r²SCAN run on Si2BP (space group I-42d) finished: vibrational entropy (50 K) = 1.2 J/(mol K), vibrational entropy (100 K) = 8.4 J/(mol K), vibrational entropy (200 K) = 32.8 J/(mol K), vibrational entropy (298 K) = 56.8 J/(mol K), vibrational entropy (600 K) = 114.0 J/(mol K), vibrational entropy (1000 K) = 161.6 J/(mol K)
r2SCAN+rVV10 run on amorphous 39.9Al2O3·60.1SiO2 (remark: a learned potential made the glass) finished: vibrational entropy at 300 K = 1.66 k_B per atom, zero-point energy = 97.4 meV/atom
PBEsol+DMFT run on ScTiCo2 (space group P4/mmm) finished: electronic heat capacity coefficient γ = 15.848 mJ/(mol K²)
r²SCAN run on Ti2TaAl (space group P4/mmm) finished: energy above hull = 54 meV/atom, cohesive energy = 5.45 eV/atom, states at Fermi level = 0.81 per eV per atom, unenhanced Sommerfeld coefficient = 7.68 mJ/(mol K²), density = 7.42 g/cm³, formation energy with spin-orbit coupling = -0.228 eV/atom
r2SCAN+rVV10 run on Cu(AsF6)2 (space group P-1) finished: vibrational entropy (50 K) = 32 J/(mol K), vibrational entropy (100 K) = 94 J/(mol K), vibrational entropy (200 K) = 220 J/(mol K), vibrational entropy (298 K) = 326 J/(mol K), vibrational entropy (600 K) = 550 J/(mol K), vibrational entropy (1000 K) = 732 J/(mol K)
PBEsol+DMFT run on Ta3Nb3Te2 (space group R32), superlattice with 1/1 periodicity finished: electronic heat capacity coefficient γ = 10.848 mJ/(mol K²)
r2SCAN+U run on SrMoF7 (space group P21) finished: vibrational entropy (50 K) = 24.3 J/(mol K), vibrational entropy (100 K) = 71.1 J/(mol K), vibrational entropy (200 K) = 157.5 J/(mol K), vibrational entropy (298 K) = 225.9 J/(mol K), vibrational entropy (600 K) = 367.2 J/(mol K), vibrational entropy (1000 K) = 477.9 J/(mol K)
r²SCAN run on AuHf4N3 (space group P63/mmc) finished: energy above hull = 67 meV/atom, cohesive energy = 6.93 eV/atom, states at Fermi level = 0.29 per eV per atom, unenhanced Sommerfeld coefficient = 5.52 mJ/(mol K²), density = 14.44 g/cm³, formation energy with spin-orbit coupling = -1.534 eV/atom
r²SCAN run on AgAl8 (space group I4/mmm) finished: energy above hull = 35 meV/atom, cohesive energy = 3.49 eV/atom, states at Fermi level = 0.32 per eV per atom, unenhanced Sommerfeld coefficient = 6.84 mJ/(mol K²), density = 3.70 g/cm³
PBEsol+DMFT at 600 K with a fixed double counting run on NaMnC (space group P4/nmm), double counting: fixed, bands: pbesol, kelvin: 600 finished: magnetic ions' share of the states at the poorer edge of the gap by DMFT, taken as 0 if there is no gap or a wide band sets it = 0.00 %, electronic heat capacity coefficient by DMFT = 29.1 mJ/(mol K²)
r²SCAN run on ZnAlPSe (space group R3m) finished: volume at 300 K = 21.65 Å³/atom, density at 300 K = 3.88 g/cm³, static bulk modulus = 78 GPa, bulk modulus at 0 K = 76 GPa, bulk modulus at 300 K = 75 GPa, heat capacity at constant pressure at 300 K = 88.8 J/(mol K)
r²SCAN run on HfZr2P2 (space group P4/mbm) finished: energy above hull = 52 meV/atom, cohesive energy = 6.20 eV/atom, states at Fermi level = 0.26 per eV per atom, unenhanced Sommerfeld coefficient = 3.10 mJ/(mol K²), density = 7.95 g/cm³, formation energy with spin-orbit coupling = -1.303 eV/atom
r²SCAN run on Pb2GeSi7 (space group Imm2) finished: lowest optical phonon at the zone centre (negative if imaginary) = 36.26 cm⁻¹, mean linear thermal expansion coefficient at 300 K = 3.413 10⁻⁶/K, mean Grüneisen parameter at 300 K = 0.492, heat capacity at constant pressure at 300 K = 215.8 J/(mol K), entropy at 298.15 K = 280.9 J/(mol K)
r²SCAN run on perovskite SrCeO3 finished: isochoric heat capacity (50 K) = 24.5 J/(mol K), isochoric heat capacity (100 K) = 58.0 J/(mol K), isochoric heat capacity (200 K) = 94.5 J/(mol K), isochoric heat capacity (298 K) = 108.5 J/(mol K), isochoric heat capacity (600 K) = 120.0 J/(mol K), isochoric heat capacity (1000 K) = 123.0 J/(mol K)
r²SCAN run on Zr3Cu4Sn4 (space group Immm) finished: energy above hull = 63 meV/atom, cohesive energy = 4.45 eV/atom, states at Fermi level = 0.48 per eV per atom, unenhanced Sommerfeld coefficient = 12.5 mJ/(mol K²), density = 8.14 g/cm³, formation energy with spin-orbit coupling = -0.294 eV/atom
r²SCAN run on Ta5W4Cu (space group P4/mmm) finished: energy above hull = 51 meV/atom, cohesive energy = 7.59 eV/atom, states at Fermi level = 0.85 per eV per atom, unenhanced Sommerfeld coefficient = 20.0 mJ/(mol K²), density = 17.17 g/cm³, formation energy with spin-orbit coupling = -0.036 eV/atom